Calculated properties

Q: What does SevenNet-l3i5 (machine-learned potential) give for K2FBr (space group R-3m)?
A: The formation energy is -2.2 eV/atom.

Task: estimate the rev-vdW-DF2 result for Au2CoSn (space group F-43m, No. 216).
Answer: formation energy 0.2 eV/atom

Task: estimate the r2SCAN+rVV10 result for CsGdCrS3 (space group Cmcm).
Answer: formation energy -1.7 eV/atom

Q: What does DFT (r2SCAN) give for TbRuGe (space group Pnma, No. 62)?
A: The formation energy is -0.8 eV/atom.

Q: What does DFT (PBEsol) give for Sc2CuGa (space group P4/mmm, No. 123)?
A: The formation energy is -0.5 eV/atom.

Q: What does r2SCAN+U give for Rb2UBr6 (space group P21/c)?
A: The formation energy is -1.9 eV/atom.

Task: estimate the DFT (r2SCAN) result for Y2Cu5Bi (space group R-3m, No. 166).
Answer: formation energy -0.4 eV/atom

Q: What does DFT (r2SCAN) give for Y4PtSeS2 (space group P2/m)?
A: The formation energy is -2.0 eV/atom.